DFT results

We ran r2SCAN on W6Co6Be (R-3m, No. 166) and found that its mismatch between the occupied Co d states and those of Pd is 0.32 eV.